First-principles data

rhombohedral Ba3NiO4 (space group No. 167), under uniaxial strain of +2.4% in the [11-20] direction, other dimensions fixed by PBEsol+DMFT -> largest screened d-shell local moment in the paramagnetic phase 1.881 μB, largest instantaneous d-electron local moment 1.925 μB
hexagonal ZrTiSi (space group No. 189) by PBEsol+DMFT -> largest screened d-shell local moment in the paramagnetic phase 0.126 μB, largest instantaneous d-electron local moment 1.630 μB, mass enhancement m*/m 1.105
tetragonal CrPd4 (space group No. 87), (110) face, film thickness 4.3 Å by PBEsol+DMFT (remark: not the ground state) -> largest screened d-shell local moment in the paramagnetic phase 4.323 μB, largest instantaneous d-electron local moment 4.412 μB
cubic Pt7Ni (space group No. 225), biaxially strained by -1% in the (001) plane by PBEsol+DMFT -> largest screened d-shell local moment in the paramagnetic phase 0.790 μB, largest instantaneous d-electron local moment 1.054 μB
β-Zn2V2O7 (space group C2/m), -1.5% biaxial strain in the (001) plane by PBEsol+DMFT -> largest screened d-shell local moment in the paramagnetic phase 0.042 μB, largest instantaneous d-electron local moment 1.467 μB
orthorhombic YNi (space group No. 63) by PBEsol+DMFT -> largest screened d-shell local moment in the paramagnetic phase 0.042 μB, largest instantaneous d-electron local moment 0.996 μB, mass enhancement m*/m 1.118
trigonal ZrTiVN3 (space group No. 156), N-site S (next to 3 Ti and 3 V), sublattice concentration 1/12 by PBEsol+DMFT -> largest screened d-shell local moment in the paramagnetic phase 0.969 μB, largest instantaneous d-electron local moment 2.039 μB
cubic Ni4AgSe8 (space group No. 216) by PBEsol+DMFT -> largest screened d-shell local moment in the paramagnetic phase 0.109 μB, largest instantaneous d-electron local moment 1.093 μB, mass enhancement m*/m 1.140
rhombohedral Fe3Te4 (space group No. 148) by PBEsol+DMFT -> largest screened d-shell local moment in the paramagnetic phase 1.549 μB, largest instantaneous d-electron local moment 2.263 μB
Pt2NiIrAl6 (space group P3m1) by PBEsol+DMFT -> largest screened d-shell local moment in the paramagnetic phase 0.014 μB, largest instantaneous d-electron local moment 0.952 μB, mass enhancement m*/m 1.035
HfZr2CrC4 (space group P-1), C2/m order by PBEsol+DMFT -> largest screened d-shell local moment in the paramagnetic phase 1.495 μB, largest instantaneous d-electron local moment 2.343 μB, mass enhancement m*/m 2.820
rhombohedral CoPd2Ni4 (space group No. 160) by PBEsol+DMFT -> largest screened d-shell local moment in the paramagnetic phase 1.548 μB, largest instantaneous d-electron local moment 1.875 μB, mass enhancement m*/m 3.012
monoclinic AuNiO2 (space group No. 15) by PBEsol+DMFT -> largest screened d-shell local moment in the paramagnetic phase 1.568 μB, largest instantaneous d-electron local moment 1.733 μB
cubic Mn3Pt (space group No. 221) by PBEsol+DMFT -> largest screened d-shell local moment in the paramagnetic phase 1.376 μB, largest instantaneous d-electron local moment 2.453 μB, mass enhancement m*/m 3.000
tetragonal MnCu (space group No. 123) by PBEsol+DMFT -> largest screened d-shell local moment in the paramagnetic phase 3.548 μB, largest instantaneous d-electron local moment 3.690 μB
monoclinic ordered MoVSe3.5Te0.5 (space group No. 8) by PBEsol+DMFT -> largest screened d-shell local moment in the paramagnetic phase 0.709 μB, largest instantaneous d-electron local moment 1.948 μB
tetragonal NiBiO4 (space group No. 109) by PBEsol+DMFT -> largest screened d-shell local moment in the paramagnetic phase 0.831 μB, largest instantaneous d-electron local moment 1.383 μB
orthorhombic Ti2AuB2 (space group No. 65) by PBEsol+DMFT -> largest screened d-shell local moment in the paramagnetic phase 0.054 μB, largest instantaneous d-electron local moment 1.589 μB, mass enhancement m*/m 1.114
1T-titanium ditelluride by PBEsol+DMFT -> largest screened d-shell local moment in the paramagnetic phase 0.118 μB, largest instantaneous d-electron local moment 1.547 μB, mass enhancement m*/m 1.153
cubic MnIrCoAl (space group No. 216), (110) face, film thickness 6.2 Å by PBEsol+DMFT -> largest screened d-shell local moment in the paramagnetic phase 3.692 μB, largest instantaneous d-electron local moment 3.831 μB
monoclinic Cr2Si2O7 (space group No. 12), neutral missing O atom (site 3 of 3), 33-atom host supercell by PBEsol+DMFT (remark: not the ground state) -> largest screened d-shell local moment in the paramagnetic phase 3.352 μB, largest instantaneous d-electron local moment 3.497 μB
trigonal ordered Hf0.8Ti0.2S2 (space group No. 164), neutral missing S atom (site 2 of 5), 45-atom host supercell by PBEsol+DMFT -> largest screened d-shell local moment in the paramagnetic phase 0.384 μB, largest instantaneous d-electron local moment 1.487 μB
rhombohedral CoCu (space group No. 166), under 10 GPa pressure by PBEsol+DMFT -> largest screened d-shell local moment in the paramagnetic phase 0.903 μB, largest instantaneous d-electron local moment 1.612 μB, mass enhancement m*/m 2.595
tetragonal Hf2MnB2 (space group No. 127), (101) face, film thickness 5.8 Å by PBEsol+DMFT -> largest screened d-shell local moment in the paramagnetic phase 3.090 μB, largest instantaneous d-electron local moment 3.366 μB